First-principles data

With r2SCAN meta-GGA, we obtain for LiFe6Ge5 (space group R-3m) a formation energy of -0.10 eV/atom.
With HSE06 hybrid DFT, we obtain for C₁₂H₉Ag₃As₂N₂O₁₂ (space group P1̄) a calculated layer band gap of 2.14 eV.
Calculations on In₃Pd₂Ru (space group P4/mmm) with r2SCAN meta-GGA yield a width of hyperbolic range of 0.00 eV and a mean interband ε2 from 800 to 2500 nm of 24.
Calculations on InAl4SbAs4 (space group Imm2) with r2SCAN meta-GGA (remark: without LO-TO splitting) yield a highest zone-center phonon frequency of 373 cm-1.
Calculations on InZr₃ (space group Pm3̄m) with r2SCAN meta-GGA yield a mean energy of a set of vacancies of 2.26 eV.
Calculations on CuFe₂MoPt₄ (space group P4/mmm) (+0.75% isotropic strain within the (001) plane) with HSE06 hybrid DFT yield a calculated band gap of 0.00 eV.
With DFT-LDA, we obtain for AgCu4NiAl2 (space group Pm) (on the lattice of AgCu4NiSn2) a density of states within about 0.2 eV of the Fermi level of 0.413 states/eV per atom.
Calculations on interstitial vanadium diffusion in bulk 2H-MoS₂ (2+ charge state, unpaired electrons: 3) with HSE06 hybrid DFT (remark: r2SCAN's barrier changed by -0.14 eV from the smaller supercell to the larger, so it may not be converged in the cell's size) yield a migration barrier (within the (0 0 1) plane) of 1.31 eV.
Calculations on electrons in Ba2BN2F (space group Pnma) with HSE06 with spin–orbit coupling yield a highest power factor over relaxation time (300 K) of 14 ×10¹⁰ W/(m K² s), a highest power factor over relaxation time (600 K) of 35 ×10¹⁰ W/(m K² s) and a highest power factor over relaxation time (900 K) of 49 ×10¹⁰ W/(m K² s).
Calculations on electrons as charge carriers in Mo₂O₈Zr (space group C2/m) with HSE06 with spin–orbit coupling yield a highest power factor over relaxation time (with a coefficient of at least 100 microvolt per K, 300 K) of 7.1 ×10¹⁰ W/(m K² s).
With r2SCAN+SOC, we obtain for In₂NV₂ (space group R3̄m) a volume of 15.7 Å³/atom.
With r2SCAN meta-GGA, we obtain for Zr2Pd2Cu (space group P4/mbm) a resistivity times mean free path along worst axis of 14.1 ×10⁻¹⁶ Ω m².
With r2SCAN meta-GGA, we obtain for SrLaAlO4 (space group I4mm) a gap slope with pressure of -8.1 meV/GPa, a calculated gap slope with log volume of 1.30 eV, a calculated least direct gap slope with log volume of 0.88 eV and a hydrostatic bulk modulus of 161 GPa.
With r2SCAN meta-GGA, we obtain for Sr3Ni3Si7 (space group Amm2) a mean Bader charge (Sr) of 1.33 e, a mean Bader charge (Ni) of -0.70 e and a mean Bader charge (Si) of -0.27 e.
Calculations on CuHf₃Zn₁₂ (space group P4/mmm) with r2SCAN meta-GGA yield a nearest neighbours (Cu–Zn) of 2.59 Å, a nearest neighbours (Zn–Zn) of 2.59 Å and a nearest neighbours (Hf–Zn) of 2.80 Å.
Calculations on a (0 0 1)-oriented BaF₄Pd surface (space group I4/mcm) (terminated by half a layer of Pd, with 2 F beneath) with r2SCAN meta-GGA yield a calculated gap at face of 1.89 eV.
Calculations on SrMn2(PO4)2 (space group P-1) with HSE06 hybrid DFT yield an electronic permittivity of 2.76, a refractive index of 1.66, a birefringence of 0.015, a reflectance below the gap of 0.062 and an electronic polarisability of 15.2 Å³ per formula unit.
Calculations on Ge₂S₃ (space group Pnma) with r2SCAN with spin–orbit coupling (remark: The undoped crystal's own electrons and holes change the coefficient by 10 μV/K or more up to 10¹⁹ per cm³ at 600 K and up to 10¹⁹ at 900 K, and the second set's often at heavier doping and lower temperature too. Those values, of which some even have their sign reversed, hang on the gap, and on giving electrons and holes the same relaxation time. r2SCAN usually makes a gap too narrow. HSE06 gives these bands a gap of 0.99 eV) yield a undoped Seebeck coefficient (c, 300 K) of -177 μV/K, a undoped Seebeck coefficient (c, 600 K) of -170 μV/K and a undoped Seebeck coefficient (c, 900 K) of -161 μV/K.
Calculations on ZnGa2SiSb4 (space group I-42m) (temperature: 600, bands: hse06, carriers: electrons, doping: 19) with AMSET without the carriers' screening of phonons (r2SCAN's bands fitted to HSE06's, with spin-orbit coupling) yield a share of polar phonons in the pure crystal's scattering of electrons at 600 K of 60 %, a rate at which polar phonons scatter electrons in the pure crystal at 600 K of 8.1 per ps, a conductivity with 10¹⁹ electrons per cm³ at 600 K by AMSET of 588 S/cm and a Seebeck coefficient with 10¹⁹ electrons per cm³ at 600 K by AMSET of -277 μV/K.
With r2SCAN meta-GGA, we obtain for CdPb₂SnTe₄ (space group Imma) (Imma ordered phase, 46% dissimilar pairs) a density of 7.394 g/cm³, a mean distance to the nearest neighbour of 3.145 Å, a lattice constant a of 9.013 Å, a lattice constant b of 9.032 Å and a lattice constant c of 12.76 Å.
Calculations on TlIn2AcI6 (space group R3) with r2SCAN+rVV10 yield an energy above hull of 91 meV/atom, a cohesive energy of 3.02 eV/atom, a density of 4.98 g/cm³ and a formation energy with spin-orbit coupling of -0.968 eV/atom.
Calculations on tetragonal ClOY with r2SCAN meta-GGA yield a highest phonon frequency of 608 cm-1, a highest longitudinal phonon frequency at gamma of 588 cm-1, a mean phonon frequency of 261 cm-1, a Debye temperature of the mean phonon frequency of 501 K, a widest phonon gap of 67 cm-1 and a zero point energy of 48.6 meV/atom.
Calculations on KRuBi2O6 (space group R3) (-1.2% biaxial strain in the (0001) plane) with GGA-PBEsol yield a strain normal to the (0001) plane of 1.549 %.
Calculations on BaIr₂Sr (space group Amm2) with r2SCAN meta-GGA yield a reflectance (450 nm) of 40 %, a reflectance (550 nm) of 40 %, a reflectance (633 nm) of 39 % and a reflectance (650 nm) of 38 %.